DFT (LDA) predicts that orthorhombic Cu2CdSiS2Se2 (Fmm2, No. 42) has a cell volume of 628.1 Å³ and a number of formula units Z of 4.

DFT (r2SCAN) predicts that NaNi4As3 (P4/mmm) has a volume of the unit cell of 118.8 Å³ and a number of atoms in the cell of 8.

DFT-PBEsol predicts that trigonal Sc3PtAu2 (P-3m1, No. 164) has a cell volume (6 atoms) of 110.2 Å³.

DFT-PBE predicts that cubic TlZnLaMoO6 (F-43m, No. 216) has a unit cell volume of 520.0 Å³ and a number of formula units Z of 4.

r2SCAN+U predicts that rhombohedral MoO3 (molybdic oxide) (R-3, No. 148) has a unit-cell volume (hexagonal axes, Z = 24) of 1297 Å³.

DFT-PBE predicts that monoclinic TiPt3Si3Ge (Pm, No. 6) has a unit cell volume (8 atoms) of 127.7 Å³ and a volume per atom of 15.96 Å³.

HISS gives rhombohedral ZrTiNi2Ge2 (R3m, No. 160) a volume of the conventional unit cell (hexagonal axes) of 278.7 Å³ and a number of formula units Z of 3.

PET-OMat-S (machine-learned potential) predicts that trigonal HfZrN2 (P321, No. 150) has a cell volume of 155.9 Å³ and a number of formula units Z of 3.

vdW-DF2 gives tetragonal InAlP2 (P-4m2, No. 115) a cell volume (4 atoms) of 98.74 Å³.

PET-MAD-S 1.6 (machine-learned potential) gives AuCu5 (P-62m) a unit cell volume (Z = 1) of 75.63 Å³.

DFT (r2SCAN) gives monoclinic La4AgTe3 (P2/c, No. 13) a unit cell volume of 538.7 Å³ and a number of atoms in the cell of 16.

GFN1-xTB (tight binding) predicts that orthorhombic AlGaAs2 (Pmc2_1, No. 26) has a volume of the unit cell of 182.4 Å³ and a number of formula units Z of 2.

rVV10 predicts that W4SnS10 (Cm) has a unit-cell volume (30 atoms) of 597.3 Å³.

DFT (r2SCAN) predicts that cubic NiGe (nickel germanide) (P2_13, No. 198) has a volume of the unit cell of 101.9 Å³ and a number of formula units Z of 4.

r2SCAN+rVV10 gives monoclinic Na10YSb9Te20 (C2/c, No. 15) a unit-cell volume (Z = 4) of 4950 Å³.

PET-OMat-S (machine-learned potential) gives hexagonal LaY (P-6m2, No. 187) a unit-cell volume (Z = 1) of 70.44 Å³ and a volume per atom of 35.22 Å³.

DFT (r2SCAN) gives ScZrGe2 (P2/c) a cell volume (16 atoms) of 302.9 Å³ and a volume per atom of 18.93 Å³.

MACE-MPA-0 (machine-learned potential) predicts that Cd4SeSTe2 (P2/m) has a volume of the unit cell of 204.3 Å³ and a number of formula units Z of 1.

r2SCAN+rVV10 predicts that CuHgZn (Imma) has a conventional cell volume of 181.8 Å³, a number of atoms in the cell of 12 and a volume per atom of 15.15 Å³.

DFT (r2SCAN) predicts that AgHgCdGaS4 (Pc) has a cell volume of 377.6 Å³ and a number of atoms in the cell of 16.

DFT (r2SCAN) gives tetragonal KNa2SbO4 (I-42m, No. 121) a unit cell volume of 258.7 Å³ and a number of atoms in the cell of 16.

r2SCAN+D3(BJ)-ATM gives tetragonal Mg2Zr2Ti (I4/mmm, No. 139) a unit-cell volume of 214.1 Å³ and a number of formula units Z of 2.

PET-OMat-S+D3(BJ) (machine-learned potential) gives alpha-silicon nitride (P31c, No. 159) a unit cell volume of 293.4 Å³ and a number of formula units Z of 4.

PET-OMAD-S (machine-learned potential) gives orthorhombic NbV2As (Ama2, No. 40) a unit cell volume of 226.1 Å³ and a number of formula units Z of 4.